Calculated properties

r²SCAN+SOC run on LiP5 (space group Pna21), electrons finished: maximum S²σ/τ at 300 K = 12 ×10¹⁰ W/(m K² s), maximum S²σ/τ at 600 K = 29 ×10¹⁰ W/(m K² s), maximum S²σ/τ at 900 K = 46 ×10¹⁰ W/(m K² s)
r²SCAN+rVV10 run on USnF6 (space group P2/c) finished: computed lowest direct bandgap = 0.98 eV, computed band gap including spin-orbit coupling = 0.78 eV